Computed values

1. ordered HgIn0.5Al0.5I2 in P1, #1: PBEsol d_max from Al to its first coordination shell 2.581 Å